First-principles data

Crystal	Space group	System	Functional	Remark	Result
monoclinic HgAuCaNaAs2	P21/m	-	r2SCAN meta-GGA	-	total magnetic moment per atom 0.0 μ_B/atom
orthorhombic CrOF	Pmmn	-	r²SCAN+U+rVV10 shifted to the HSE06 gap	-	optical absorption edge at 1 μm⁻¹ (direct transitions only) 4.08 eV; calculated energy difference ΔE (absorption onset minus band gap) 0.00 eV; optical absorption edge at 10 μm⁻¹ (direct transitions only) 4.81 eV; α_direct at λ = 589 nm 0.00 per μm; ideal solar cell efficiency for a 0.5 μm thick absorber with direct absorption only 0.0 %
UPS	P4/nmm	neutral P vacancy, 24-atom cell	r2SCAN meta-GGA	-	average DOS within approximately ±0.4 eV of the Fermi level 0.891 states/eV per atom; spin polarisation near the Fermi level 70.79 %; largest local magnetic moment (spin contribution) 2.285 μB
monoclinic Ti3Bi2Na2O10	Pc	-	r²SCAN+rVV10	-	electron effective mass for density of states calculations 2.14 m_e; m*_DOS,h 13.40 m_e; smallest splitting between the lowest and next conduction bands near the conduction band minimum 0.06 eV; smallest principal value of the conduction-band effective mass tensor 0.91 m_e; magnitude of the exchange splitting of the conduction band edge 0.00 eV; vertical energy gap from the conduction band edge to the next band up 0.08 eV
trigonal ordered Hf0.6Zr0.4Se1.4Te0.6	P3m1	-	vdW-DF-C09	-	average DOS within approximately ±0.4 eV of the Fermi level 0.224 states/eV per atom
Pd2Si on ZnTe(001)	-	-	r2SCAN meta-GGA	-	interfacial energy γ 0.95 J/m2
hexagonal Ti4InN3	P63/mmc	-	r2SCAN meta-GGA	-	absorptive part of the interband relative permittivity at 0.5 eV 59; absorptive part of the interband relative permittivity at 0.75 eV 65; absorptive part of the interband relative permittivity at 1 eV 50; absorptive part of the interband relative permittivity at 1.25 eV 34; absorptive part of the interband relative permittivity at 1.5 eV 38; absorptive part of the interband relative permittivity at 2 eV 27
rhombohedral RhLaH6	R-3m	-	TASK	-	CBM effective mass 0.57 m_e
monoclinic ErTl3I6	C2	-	r²SCAN+rVV10	4f levels left out	calculated smallest direct gap 3.07 eV
Hf4CN3	Pm-3m	-	r2SCAN meta-GGA	-	mean on-site interatomic force constant (IFC) for Hf 239 N/m; mean on-site interatomic force constant (IFC) for C 245 N/m; mean on-site interatomic force constant (IFC) for N 203 N/m
monoclinic U3Ba2S9	C2/c	-	r²SCAN+rVV10	-	average partial charge on barium by Bader partitioning 1.52 e; average partial charge on uranium by Bader partitioning 2.16 e; average partial charge on sulfur by Bader partitioning -1.06 e
Sr3Pt2Ge2	Immm	-	r2SCAN meta-GGA	-	dNN(Pt–Ge) 2.46 Å; dNN(Sr–Ge) 3.18 Å; dNN(Sr–Pt) 3.28 Å
AgPd2AuO4	P2/m	-	HSE06 hybrid DFT	-	calculated smallest direct gap 1.20 eV; calculated Eg (with SOC) 0.47 eV; calculated smallest direct gap including spin–orbit coupling (SOC) 1.08 eV
monoclinic ordered K1.5Na0.5PuO3	C2/m	-	r2SCAN meta-GGA	-	calculated band-gap energy 0.8 eV
trigonal RhAgAsO6	P-31c	-	r2SCAN meta-GGA	-	magnetization 0.12 T; electron spin polarisation at εF -43 %
Tl2Cu2ZrS4	C2/m	-	r2SCAN meta-GGA	-	r2SCAN high-frequency relative permittivity 11.20